## Nb7C8 [Fm-3m]
r²SCAN results
centroid of the occupied niobium d states: -4.37 eV